Mo2N (I41/amd); r2SCAN0; volume of the unit cell: 140.0 Å³; number of atoms in the cell: 12; volume per atom: 11.67 Å³
rubidium tetraiodozincate (P2<sub>1</sub>/m); r2SCAN+rVV10; cell volume V (Z = 2): 590.1 Å³
CrF<sub>6</sub>La (Fm-3m); DFT (r2SCAN); unit-cell volume: 608.0 Å³; number of atoms in the cell: 32
LiS<sub>7</sub>SiY<sub>3</sub> (P6<sub>3</sub>); r2SCAN+rVV10; unit-cell volume: 473.0 Å³; number of atoms in the cell: 24
Ni(NO3)2 (I41/a); r2SCAN+U+rVV10; conventional cell volume: 929.5 Å³; number of atoms in the cell: 72
C<sub>5</sub>NbTa<sub>3</sub> (Cm); DFT (PBEsol); unit cell volume (18 atoms): 212.7 Å³
stannite-type CFTSe; DFT (PBE); cell volume V: 378.3 Å³; number of atoms in the cell: 16; volume per atom: 23.64 Å³
N<sub>8</sub>Si<sub>5</sub>Zr (R-3m); GFN1-xTB (tight binding); unit-cell volume (hexagonal axes, Z = 3): 398.3 Å³; volume per atom: 9.484 Å³
YGaAl (P-6m2); DFT (r2SCAN); unit cell volume (Z = 1): 64.17 Å³
AsHRb<sub>2</sub>Si (P2<sub>1</sub>/m); DFT (LDA); unit cell volume: 258.1 Å³; number of formula units Z: 2
AsCu<sub>3</sub>Se<sub>3</sub>Si (Pmn2<sub>1</sub>); DFT (r2SCAN); volume of the conventional unit cell (16 atoms): 326.4 Å³; volume per atom: 20.40 Å³
As<sub>2</sub>Co<sub>2</sub>NiO<sub>8</sub> (P2<sub>1</sub>/c); PBE+U; unit cell volume: 317.7 Å³; number of formula units Z: 2
AlSn<sub>5</sub>Zn<sub>6</sub>Zr<sub>4</sub> (Fmmm); SevenNet-l3i5 (machine-learned potential); cell volume V (64 atoms): 1240 Å³
Al<sub>2</sub>TiV (P4/mmm); DFT (r2SCAN); unit-cell volume: 60.08 Å³; number of formula units Z: 1
GaMn<sub>6</sub>Sn (P4/mmm); SOGGA (remark: not the ground state; doubtful: the cells may be in different spin or electronic states, so their differences needn't come from the stated change); volume of the unit cell (8 atoms): 101.0 Å³
HgZn3S2Se2 (Pmm2); hybrid DFT (HSE06); unit cell volume: 183.4 Å³; number of formula units Z: 1